| crystal | symmetry | functional | result |
|---|---|---|---|
| Ga2Al3BSb6 | Cm | MACE-MPA-0 (machine-learned potential) | unit cell volume 669.5 Å³; number of formula units Z 2 |
| CdRhIrTi | F-43m | hybrid DFT (HSE06) | unit cell volume 243.7 Å³; number of atoms in the cell 16; volume per atom 15.23 Å³ |
| InAlSn4C2 | P-6m2 | DFT (r2SCAN) | unit cell volume (8 atoms) 159.0 Å³; volume per atom 19.87 Å³ |
| Bi2Mg2Ba | P-3m1 | PET-OMAD-S+D3(BJ) (machine-learned potential) | unit cell volume (5 atoms) 158.6 Å³; volume per atom 31.72 Å³ |
| SnNb2O4 | R3m | r²SCAN+rVV10 | unit cell volume (hexagonal axes, 42 atoms) 623.3 Å³ |
| C49 HfSi2 | Cmcm | DFT (LDA) | unit cell volume 187.7 Å³; number of formula units Z 4; volume per atom 15.64 Å³ |
| AlCu2SrS4 | I-42m | DFT (r2SCAN) | unit cell volume 315.5 Å³; number of formula units Z 2; volume per atom 19.72 Å³ |
| Mo4NbW | P-3m1 | hybrid DFT (HSE06) | unit cell volume (6 atoms) 95.00 Å³; volume per atom 15.83 Å³ |